Computed values

r2SCAN+rVV10 gives La3Cu4P4O2 (I4/mmm) a density of 6.33 g/cm³, an energy above competing phases of -38 meV/atom, a cohesive energy of 5.37 eV/atom and a states at Fermi level of 0.27 per eV per atom.

r2SCAN+rVV10 predicts that Bi₇PdNa₈Sb₂ (Cmmm) has a theoretical band gap of 0.00 eV.